Crystal	Space group	Method	Result
tetragonal TiTaMn	I4mm	r2SCAN	shortest Ta–Mn distance 2.60 angstrom; shortest Ti–Mn distance 2.61 angstrom
tetragonal Ca4SnS5	I4/mmm	r2SCAN	energy above the hull (EAH) 28 meV/atom; cohesion energy 4.68 eV/atom; density 3.11 g/cm3; formation energy with SOC -2.036 eV/atom